* Ga3AsP2O12 (C2, No. 5): LDA cell volume 451.4 Å³, number of formula units Z 2
* cesium lithium yttrium iodide Cs2LiYI6 (Fm-3m, No. 225): HSE cell volume (40 atoms) 1740 Å³
* CdSe2O5 (C2/c, No. 15): r2SCAN+rVV10 cell volume 469.4 Å³, number of atoms in the cell 32
* RbOs2Se6 (Fd-3m): r2SCAN+rVV10 cell volume 1953 Å³, number of atoms in the cell 72
* lead bismuth niobium oxide Pb2BiNbO6 (P4/mmm, No. 123): GGA-PBE cell volume 156.0 Å³, number of formula units Z 1, volume per atom 15.60 Å³
* AgIn2 intermetallic (P4/mmm, No. 123): AM05 cell volume (Z = 1) 67.08 Å³
* LaVOSe2 (C2/m, No. 12): r²SCAN cell volume (Z = 4) 388.0 Å³
* YNi2B2C (I4/mmm): GGA-PBEsol cell volume (12 atoms) 126.7 Å³
* LiHF2 (R-3m, No. 166): HSE cell volume (hexagonal axes) 102.1 Å³, number of atoms in the cell 12
* hafnium tin sulfide Hf2SnS6 (C2/m, No. 12): r2SCAN+D3(BJ) cell volume (Z = 2) 407.0 Å³, volume per atom 22.61 Å³
* lithium calcium silicide Li2CaSi (Fm-3m, No. 225): r²SCAN cell volume 281.9 Å³, number of formula units Z 4, volume per atom 17.62 Å³
* tantalum aluminum carbide Ta3AlC4 (Cmmm, No. 65): GGA-PBE cell volume 171.7 Å³, number of atoms in the cell 16
* W3CAs (Cmcm, No. 63): r²SCAN cell volume (Z = 4) 274.1 Å³
* calcium magnesium mercury oxide CaMg7Hg8O16 (C2/m, No. 12): GGA-PBEsol cell volume (Z = 2) 876.8 Å³, volume per atom 13.70 Å³
* calcium yttrium nickel antimonide CaY2Ni3Sb3 (Imm2, No. 44): GGA-PBE cell volume (Z = 2) 391.9 Å³
* GaAlAsSb (Pmm2): GGA-PBE cell volume (4 atoms) 107.9 Å³
* magnesium germanide Mg2Ge (P4/nmm, No. 129): LAK cell volume 122.8 Å³, number of atoms in the cell 6
* HfGe (Pnma): PET-OMat-S (machine-learned potential) cell volume (8 atoms) 148.4 Å³
* GaBP2 (P3m1, No. 156): PBE+D3(BJ) cell volume (Z = 1) 63.23 Å³
* zirconium tin sulfide ZrSnS4 (P2/m, No. 10): r2SCAN+D3(BJ) cell volume 138.3 Å³, number of formula units Z 1
* NaLi2H3 (P-3m1): MACE-MPA-0+D3(BJ) (machine-learned potential) cell volume 55.66 Å³, number of formula units Z 1
* RbH2CdOI3 (Cc): MACE-MPA-0 (machine-learned potential) cell volume 1094 Å³, number of formula units Z 4
* silver aluminum gallium selenide Ag2AlGaSe4 (I-4, No. 82): MACE-MPA-0 (machine-learned potential) cell volume 409.6 Å³, number of formula units Z 2, volume per atom 25.60 Å³
* LaOS (Cmce, No. 64): HSE cell volume (Z = 8) 465.6 Å³, volume per atom 19.40 Å³